Crystal & Space group & Method & Result \\
\hline
Rh2ZnB & R3m & DFT-r2SCAN & shortest Rh–B distance 2.10 Å; shortest Rh–Zn distance 2.64 Å \\
Na$_{3}$Y$_{2}$PuO$_{6}$ & C2/m, No. 12 & DFT-r2SCAN & shortest Y–O distance 2.29 Å; shortest Pu–O distance 2.36 Å; shortest Na–O distance 2.47 Å \\
SrPd$_{2}$Sn$_{4}$ & Pnma, No. 62 & DFT-r2SCAN & shortest Pd–Sn distance 2.75 Å; shortest Sr–Sn distance 3.28 Å \\
Ti$_{2}$Au$_{2}$In & P4/mbm, No. 127 & DFT-r2SCAN & shortest Ti–Au distance 2.70 Å; shortest Au–In distance 2.96 Å \\